First-principles data

We ran r2SCAN meta-GGA on Y₂NiSb [Pnma, No. 62] and found that its energy above the convex hull is 6 meV per atom, its E_coh is 4.74 eV per atom, its DOS at the Fermi level is 0.76 per eV per atom, its unenhanced Sommerfeld coefficient γ is 7.16 mJ/(mol K²), its density ρ is 6.15 g cm⁻³ and its formation energy with SOC is -0.881 eV per atom.